First-principles data

compound & space group & system & theory & result \\
\hline
Po2 Ru1 & Pbcn, no. 60 & temperature: 300 & Boltzmann equation in PET-MAD, on a structure that the potential relaxed and DFT didn't & mean LTC at 300 K (phonon Boltzmann equation, machine-learned force field) 6.78 W/m·K; largest principal value of the lattice thermal conductivity tensor at 300 K (machine learning interatomic potential, phonon BTE) 7.46 W/m·K; lowest directional lattice thermal conductivity at 300 K from the Boltzmann transport equation with a machine-learning interatomic potential 5.95 W/m·K; κ$_L$ anisotropy (max/min) at 300 K from the phonon BTE with an ML potential 1.25; directionally averaged lattice thermal conductivity κ$_L$ of the isotopically pure crystal at 300 K from the phonon BTE with an ML potential 6.81 W/m·K; MLIP-predicted mean relative line width of the phonon modes at 300 K from the Peierls-Boltzmann equation 0.5 % \\
Ga2SiAs2 & R3m & temperature: 300, grain: 50 & Boltzmann equation in PET-MAD, on a structure that the potential relaxed and DFT didn't & mean LTC at 300 K (phonon Boltzmann equation, machine-learned force field) 26.66 W/m·K; directionally averaged lattice thermal conductivity κ$_L$ of the isotopically pure crystal at 300 K from the phonon BTE with an ML potential 27.40 W/m·K; MLIP-predicted mean relative line width of the phonon modes at 300 K from the Peierls-Boltzmann equation 0.4 %; wave-like tunneling fraction of κ$_L$ at 300 K from the Boltzmann transport equation with a machine learning potential 0.0 %; Γ$_{4ph}$/Γ$_{total}$ of heat-carrying modes (300 K, BTE, ML potential) 8 %; κ-weighted median phonon MFP (MLIP, BTE, 300 K) 132.4 nm \\
Al2 Ga1 N3 & P3m1, no. 156 & temperature: 300 & Boltzmann equation in PET-MAD (on a structure that the potential relaxed and DFT didn't) & mean LTC at 300 K (phonon Boltzmann equation, machine-learned force field) 117.4 W/m·K; largest principal value of the lattice thermal conductivity tensor at 300 K (machine learning interatomic potential, phonon BTE) 147.6 W/m·K; lowest directional lattice thermal conductivity at 300 K from the Boltzmann transport equation with a machine-learning interatomic potential 57.1 W/m·K; directionally averaged lattice thermal conductivity κ$_L$ of the isotopically pure crystal at 300 K from the phonon BTE with an ML potential 125.3 W/m·K; κ-weighted median phonon MFP (MLIP, BTE, 300 K) 135.7 nm \\
Cd2 O8 Pt3 & R$\bar{3}$m, no. 166 & temperature: 300 & Boltzmann equation in PET-MAD, on a structure that the potential relaxed and DFT didn't & mean LTC at 300 K (phonon Boltzmann equation, machine-learned force field) 16.10 W/m·K; largest principal value of the lattice thermal conductivity tensor at 300 K (machine learning interatomic potential, phonon BTE) 19.69 W/m·K; lowest directional lattice thermal conductivity at 300 K from the Boltzmann transport equation with a machine-learning interatomic potential 8.92 W/m·K; κ$_L$ anisotropy (max/min) at 300 K from the phonon BTE with an ML potential 2.21; directionally averaged lattice thermal conductivity κ$_L$ of the isotopically pure crystal at 300 K from the phonon BTE with an ML potential 16.31 W/m·K; MLIP-predicted mean relative line width of the phonon modes at 300 K from the Peierls-Boltzmann equation 1.0 % \\
Ag2 Cs2 Te4 Zr1 & P4$_2$/mcm, no. 132 & temperature: 300 & Boltzmann equation in PET-MAD, on a structure that the potential relaxed and DFT didn't & mean LTC at 300 K (phonon Boltzmann equation, machine-learned force field) 0.58 W/m·K; largest principal value of the lattice thermal conductivity tensor at 300 K (machine learning interatomic potential, phonon BTE) 0.66 W/m·K; lowest directional lattice thermal conductivity at 300 K from the Boltzmann transport equation with a machine-learning interatomic potential 0.41 W/m·K; κ$_L$ anisotropy (max/min) at 300 K from the phonon BTE with an ML potential 1.58; directionally averaged lattice thermal conductivity κ$_L$ of the isotopically pure crystal at 300 K from the phonon BTE with an ML potential 0.59 W/m·K; MLIP-predicted mean relative line width of the phonon modes at 300 K from the Peierls-Boltzmann equation 3.8 % \\
chernovite (yttrium arsenate) & - & temperature: 300 & Boltzmann equation in PET-MAD, on a structure that the potential relaxed and DFT didn't & mean LTC at 300 K (phonon Boltzmann equation, machine-learned force field) 13.98 W/m·K; largest principal value of the lattice thermal conductivity tensor at 300 K (machine learning interatomic potential, phonon BTE) 20.27 W/m·K; lowest directional lattice thermal conductivity at 300 K from the Boltzmann transport equation with a machine-learning interatomic potential 10.84 W/m·K; κ$_L$ anisotropy (max/min) at 300 K from the phonon BTE with an ML potential 1.87; directionally averaged lattice thermal conductivity κ$_L$ of the isotopically pure crystal at 300 K from the phonon BTE with an ML potential 14.01 W/m·K; MLIP-predicted mean relative line width of the phonon modes at 300 K from the Peierls-Boltzmann equation 1.1 % \\
KNi2AlO6 & P-31m & temperature: 300 & Boltzmann equation in PET-MAD, on a structure that the potential relaxed and DFT didn't & mean LTC at 300 K (phonon Boltzmann equation, machine-learned force field) 17.21 W/m·K; largest principal value of the lattice thermal conductivity tensor at 300 K (machine learning interatomic potential, phonon BTE) 24.36 W/m·K; lowest directional lattice thermal conductivity at 300 K from the Boltzmann transport equation with a machine-learning interatomic potential 2.92 W/m·K; κ$_L$ anisotropy (max/min) at 300 K from the phonon BTE with an ML potential 8.35; directionally averaged lattice thermal conductivity κ$_L$ of the isotopically pure crystal at 300 K from the phonon BTE with an ML potential 17.90 W/m·K; MLIP-predicted mean relative line width of the phonon modes at 300 K from the Peierls-Boltzmann equation 1.2 % \\
Ga1 N4 Ta1 Zn2 & I$\bar{4}$, no. 82 & temperature: 300, grain: 20 & Boltzmann equation in PET-OMAD (on a structure that the potential relaxed and DFT didn't) & mean LTC at 300 K (phonon Boltzmann equation, machine-learned force field) 38.70 W/m·K; largest principal value of the lattice thermal conductivity tensor at 300 K (machine learning interatomic potential, phonon BTE) 40.30 W/m·K; lowest directional lattice thermal conductivity at 300 K from the Boltzmann transport equation with a machine-learning interatomic potential 37.9 W/m·K; κ$_L$ anisotropy (max/min) at 300 K from the phonon BTE with an ML potential 1.06; directionally averaged lattice thermal conductivity κ$_L$ of the isotopically pure crystal at 300 K from the phonon BTE with an ML potential 41.10 W/m·K; MLIP-predicted mean relative line width of the phonon modes at 300 K from the Peierls-Boltzmann equation 0.6 % \\
Ir1 Rh1 S1 Se2 & P2$_1$/m, no. 11 & temperature: 300 & Boltzmann equation in PET-MAD, on a structure that the potential relaxed and DFT didn't & mean LTC at 300 K (phonon Boltzmann equation, machine-learned force field) 4.18 W/m·K; largest principal value of the lattice thermal conductivity tensor at 300 K (machine learning interatomic potential, phonon BTE) 6.32 W/m·K; lowest directional lattice thermal conductivity at 300 K from the Boltzmann transport equation with a machine-learning interatomic potential 1.97 W/m·K; κ$_L$ anisotropy (max/min) at 300 K from the phonon BTE with an ML potential 3.20; directionally averaged lattice thermal conductivity κ$_L$ of the isotopically pure crystal at 300 K from the phonon BTE with an ML potential 4.22 W/m·K; MLIP-predicted mean relative line width of the phonon modes at 300 K from the Peierls-Boltzmann equation 1.4 % \\
Bi2 K1 Pt1 Rb1 & Cmcm, no. 63 & temperature: 300 & Boltzmann equation in PET-MAD, on a structure that the potential relaxed and DFT didn't & mean LTC at 300 K (phonon Boltzmann equation, machine-learned force field) 0.31 W/m·K; largest principal value of the lattice thermal conductivity tensor at 300 K (machine learning interatomic potential, phonon BTE) 0.37 W/m·K; lowest directional lattice thermal conductivity at 300 K from the Boltzmann transport equation with a machine-learning interatomic potential 0.26 W/m·K; κ$_L$ anisotropy (max/min) at 300 K from the phonon BTE with an ML potential 1.42; directionally averaged lattice thermal conductivity κ$_L$ of the isotopically pure crystal at 300 K from the phonon BTE with an ML potential 0.31 W/m·K; MLIP-predicted mean relative line width of the phonon modes at 300 K from the Peierls-Boltzmann equation 6.8 % \\
iron arsenic sulfide & P2$_1$/c, no. 14 & temperature: 300, grain: 50 & Boltzmann equation in PET-MAD (on a structure that the potential relaxed and DFT didn't) & mean LTC at 300 K (phonon Boltzmann equation, machine-learned force field) 30.00 W/m·K; largest principal value of the lattice thermal conductivity tensor at 300 K (machine learning interatomic potential, phonon BTE) 31.50 W/m·K; lowest directional lattice thermal conductivity at 300 K from the Boltzmann transport equation with a machine-learning interatomic potential 28 W/m·K; κ$_L$ anisotropy (max/min) at 300 K from the phonon BTE with an ML potential 1.12; directionally averaged lattice thermal conductivity κ$_L$ of the isotopically pure crystal at 300 K from the phonon BTE with an ML potential 30.40 W/m·K; MLIP-predicted mean relative line width of the phonon modes at 300 K from the Peierls-Boltzmann equation 0.3 % \\
CsCuTeO3 & P21/m & temperature: 300 & Boltzmann equation in PET-MAD, on a structure that the potential relaxed and DFT didn't & mean LTC at 300 K (phonon Boltzmann equation, machine-learned force field) 0.90 W/m·K; largest principal value of the lattice thermal conductivity tensor at 300 K (machine learning interatomic potential, phonon BTE) 1.09 W/m·K; lowest directional lattice thermal conductivity at 300 K from the Boltzmann transport equation with a machine-learning interatomic potential 0.65 W/m·K; κ$_L$ anisotropy (max/min) at 300 K from the phonon BTE with an ML potential 1.69; directionally averaged lattice thermal conductivity κ$_L$ of the isotopically pure crystal at 300 K from the phonon BTE with an ML potential 0.90 W/m·K; MLIP-predicted mean relative line width of the phonon modes at 300 K from the Peierls-Boltzmann equation 3.8 % \\
delafossite LaCuO$_2$ & - & temperature: 300 & Boltzmann equation in PET-MAD, on a structure that the potential relaxed and DFT didn't & mean LTC at 300 K (phonon Boltzmann equation, machine-learned force field) 14.56 W/m·K; largest principal value of the lattice thermal conductivity tensor at 300 K (machine learning interatomic potential, phonon BTE) 16.09 W/m·K; lowest directional lattice thermal conductivity at 300 K from the Boltzmann transport equation with a machine-learning interatomic potential 13.79 W/m·K; κ$_L$ anisotropy (max/min) at 300 K from the phonon BTE with an ML potential 1.17; directionally averaged lattice thermal conductivity κ$_L$ of the isotopically pure crystal at 300 K from the phonon BTE with an ML potential 14.61 W/m·K; MLIP-predicted mean relative line width of the phonon modes at 300 K from the Peierls-Boltzmann equation 2.6 % \\